First-principles data

crystal; symmetry; functional; result; measured
RbKCd2Cl6; Cmcm, #63; r2SCAN+rVV10; "energy above hull 92 meV/atom; cohesive energy 2.96 eV/atom; density 3.09 g/cm³"; -
TlAg(SO4)2; C2/m, #12; r²SCAN; "energy above hull 0.0 meV/atom; cohesive energy 3.97 eV/atom; density 5.00 g/cm³; formation energy with spin-orbit coupling -1.156 eV/atom"; -
KLi2Cu3As2; R-3m, #166; r²SCAN; "energy above hull 38 meV/atom; cohesive energy 3.10 eV/atom; density 4.12 g/cm³"; -
La2NiO4; P42/ncm, #138; r2SCAN+U; "energy above hull 10 meV/atom; density 6.95 g/cm³"; La2NiO4 (Fmmm): density = 7.02 g/cm³ (powder, 298 K, from literature cell parameters, X-ray density)